We ran DFT (r2SCAN) on Ca9Si3Sb2 [Pnma] and found that its magnetic moment per formula unit is 0.00 μB.
We ran r2SCAN+U on LiAc2WO6 [P21/c] and found that its magnetic moment per formula unit is 0.00 μB.